NaCaSiO4H (P2_1, no. 4), Si(i) center, at the defect's most favorable μ limit; r2SCAN with HSE06 band edges; formation energy with Fermi level in mid gap 8.22 eV
SnIn2Te4 (P-42m, no. 111); r2SCAN+rVV10; electrons per atom (filled shells, Te 5s) 1.7; band centre from the valence band top (filled shells, Te 5s) -11.60 eV; electrons per atom (filled shells, Te 5p) 4.3; band centre from the valence band top (filled shells, Te 5p) -3.02 eV
MoNF3 (P-1); r2SCAN+rVV10; elastic constant (C11) 31.6 GPa; elastic constant (C12) 11.0 GPa; elastic constant (C13) 13.6 GPa; elastic constant (C22) 70.0 GPa; elastic constant (C23) 22.9 GPa; elastic constant (C33) 35.9 GPa
Sc3AgRb2F12 (R-3m, no. 166); r2SCAN meta-GGA; calculated least direct gap 4.13 eV
NiAs-type titanium arsenide; r2SCAN meta-GGA; highest phonon frequency 292 cm-1; mean phonon frequency 199 cm-1; Debye temperature of the mean phonon frequency 381 K; widest phonon gap 0 cm-1; zero point energy 37.0 meV/atom; isochoric specific heat at 298 K 0.374 J/(g K)
NbLaSi (P4/nmm, no. 129); r2SCAN meta-GGA; shear modulus 34.9 GPa; Young's modulus 89.8 GPa; Poisson ratio 0.29; density 6.15 g/cm³; hydrostatic bulk modulus 66.7 GPa; universal anisotropy index 1.4
ZnSiO3 (zinc metasilicate) (Pmma, no. 51); r2SCAN+rVV10; mean electron effective mass 0.40 electron masses
NdRbTe2 (R-3m, no. 166), conduction electrons; r2SCAN with spin–orbit coupling; Seebeck coefficient at 600 K (doping 1e+18 per cm³) -623 μV/K; Seebeck coefficient at 600 K (doping 1e+19 per cm³) -425 μV/K; Seebeck coefficient at 600 K (doping 1e+20 per cm³) -234 μV/K; Seebeck coefficient at 600 K (doping 1e+21 per cm³) -85 μV/K
Sr3Ge2Si2Te (I-42m, no. 121); r2SCAN+rVV10; density 4.29 g/cm³; energy above competing phases 62 meV/atom; cohesive energy 4.10 eV/atom
TlGdS2 (R-3m); r2SCAN+rVV10; energy above hull 0.0 meV/atom; cohesive energy 4.89 eV/atom; density 6.72 g/cm³; formation energy with spin-orbit coupling -1.654 eV/atom
In2AsP (Pmn2_1, no. 31); HSE06 hybrid DFT; volume 27.0 Å³ per atom
ScLuAs2O8 (I-4m2, no. 119); HSE06+BSE (remark: doubtful); binding energy of the lowest direct exciton 0.667 eV; refractive index at 589 nm with excitons 1.974
GaCoNb6 (Pm-3, no. 200); r2SCAN meta-GGA; mean Bader basin volume (Nb) 16.6 Å³; mean Bader basin volume (Co) 16.4 Å³; mean Bader basin volume (Ga) 17.7 Å³
orthorhombic SZO (Pnma, no. 62), conduction electrons; HSE06 with spin–orbit coupling; Seebeck coefficient at 300 K (doping 1e+18 per cm³) -489 μV/K; Seebeck coefficient at 300 K (doping 1e+19 per cm³) -299 μV/K; Seebeck coefficient at 300 K (doping 1e+20 per cm³) -154 μV/K; Seebeck coefficient at 300 K (doping 1e+21 per cm³) -62 μV/K
AlIn3P3As (Cm, no. 8); DFT (PBEsol); lowest optical phonon at the zone centre (negative if imaginary) 66.39 cm⁻¹
MnCdPbCl6 (P-31c, no. 163); r2SCAN+U+rVV10; distance to the next valence band of its spin 0.22 eV
InTi4C2Se (P-6m2, no. 187); r2SCAN meta-GGA; mean Bader basin volume (Ti) 9.6 Å³; mean Bader basin volume (In) 26.7 Å³; mean Bader basin volume (C) 14.0 Å³; mean Bader basin volume (Se) 20.8 Å³
Gd5Ge3C (P63/mcm), (11-22) surface; r2SCAN meta-GGA; work function 3.38 eV
antimony(0001) coating on lithium metasilicate (100) (lithium metasilicate structure); r2SCAN+rVV10 with HSE06 band edges; electron barrier 4.33 eV
Hf2Pt2S3Se5 (P3m1), at 8 GPa; r2SCAN+D3(BJ); volume 19.5 Å³ per atom
Bi3Y6As2Te (C2/m, no. 12); r2SCAN+rVV10 (remark: metallic, and in good metals electrons carry most of the heat); bulk over shear modulus 1.56; longitudinal sound speed 4.27 km/s; transverse sound speed 2.51 km/s; mean sound speed 2.79 km/s; Debye temperature 272 K; minimum lattice thermal conductivity 0.56 W/(m K)
AlInHf4C2 (P-3m1, no. 164); r2SCAN meta-GGA; mean Bader charge (Hf) 1.60 e; mean Bader charge (In) -0.92 e; mean Bader charge (Al) -0.90 e; mean Bader charge (C) -2.28 e
Ag4GeP10 (R3m, no. 160); r2SCAN meta-GGA; width of hyperbolic range 0.00 eV; mean interband ε2 from 800 to 2500 nm 3.0
Fe5CuO8 (F-43m, no. 216); r2SCAN+U; volume 10.7 Å³ per atom
SnMgCa (P2_1/m, no. 11); r2SCAN shifted to the HSE06 gap; refractive index at long wavelengths 4.29; electronic permittivity 18.4; refractive index at 589 nm 4.99; birefringence at long wavelengths 0.268; birefringence at 589 nm 0.342; onset of direct absorption at 1 per μm 0.97 eV
Mn2Ti3WP6O24 (R3, no. 146); r2SCAN+U; elastic constant (C11) 215 GPa; elastic constant (C12) 102 GPa; elastic constant (C13) 91.5 GPa; elastic constant (C33) 173 GPa; elastic constant (C44) 57.3 GPa; elastic constant (C14) -5.0 GPa
BaMn2Am2O7 (I4/mmm); r2SCAN+U; mean Bader basin volume (Ba) 20.6 Å³; mean Bader basin volume (Mn) 7.4 Å³; mean Bader basin volume (Am) 17.6 Å³; mean Bader basin volume (O) 12.1 Å³
MgFeIn4 (Pmma); r2SCAN meta-GGA; log moment slope with log volume 1.13; hydrostatic bulk modulus 49.6 GPa
Ge2V2O7 (C2/c, no. 15); r2SCAN+U and HSE06; static dielectric constant 8.0
BiYOS2 (Ima2, no. 46); DFT (PBEsol); mean electronic relative permittivity 10.13; long-wavelength refractive index (mean over directions) 3.183
C4H6CuO6 (P21/c); r2SCAN+rVV10; elastic constant (C46) -7.0 GPa
Cu2TlO2 (Imma, no. 74); r2SCAN shifted to the HSE06 gap; refractive index at 589 nm (along a) 3.24; refractive index at 589 nm (along b) 3.19; refractive index at 589 nm (along c) 2.70